the NaTaO3/NaNbO3 heterojunction on LaAlO3(001) was studied in a dielectric-dependent hybrid with spin–orbit coupling (remark: this method failed a lab check: barrier for electrons), where its band offset CBM(NaNbO3) − CBM(NaTaO3) equals -0.745 eV.
Within HSE06 with spin–orbit coupling, the AlxGa1−xSb (x = 0.1875)/InAs1−xSbx (x = 0.1875) heterojunction on GaSb(001) is found to have a band offset CBM(InAs0.8125Sb0.1875) − CBM(Al0.1875Ga0.8125Sb) of -0.977 eV, a band offset VBM(Al0.1875Ga0.8125Sb) − VBM(InAs0.8125Sb0.1875) of 0.288 eV, a calculated band gap of Al0.1875Ga0.8125Sb of 0.800 eV and a calculated band gap of InAs0.8125Sb0.1875 of 0.111 eV.